Simulation summary

1. LaNiB in Pbca: r2SCAN total magnetic moment per atom 0.00 μ_B/atom
2. NbMn2 in P63/mmc: r2SCAN total magnetic moment per atom 0.00 μ_B/atom
3. MgNiSn in F-43m: r²SCAN+rVV10 total magnetic moment per atom 0.00 μ_B/atom
4. Li12ZnFe3(HPO4)4(PO4)4 in P-1: r²SCAN+U (remark: the magnetic order is undecided) total magnetic moment per atom 0.07 μ_B/atom
5. BaAgCuSe2 in Pnma: r2SCAN total magnetic moment per atom 0.00 μ_B/atom
6. MoMnIrSi in Imm2: SOGGA total magnetic moment per atom 0.54 μ_B/atom
7. FeSi2 in Cmce: vdW-DF-cx total magnetic moment per atom 0.00 μ_B/atom
8. CoB in Pnma: vdW-DF3-opt2 total magnetic moment per atom 0.00 μ_B/atom